Formula  Space group  System  Method  Minimum static SCPH frequency in the supercell at 300 K with a machine-learned potential corrected to r2SCAN [cm^-1]  Lowest static phonon frequency among unit-cell-doubling modes at 300 K from SCPH using an r²SCAN-corrected interatomic potential [cm^-1]  Static SCPH frequency of the lowest zone-center optical mode at 300 K using an r2SCAN-corrected MLIP [cm^-1]  Anharmonicity measure σ including zero-point motion at 300 K from SCPH with an r2SCAN-corrected potential  Volume at 300 K from SCPH with an r2SCAN-corrected machine-learned potential [Å³/atom]  SCPH lattice vibrational free energy at 300 K (r2SCAN-corrected machine-learned force field) [meV per atom]
AlS3Y4  Pm-3m, no. 221  temperature: 300  self-consistent phonons (a learned potential corrected by r2SCAN, on DFT's structure as the potential relaxed it when warm)  58  74  95  0.17  22.93  -9.1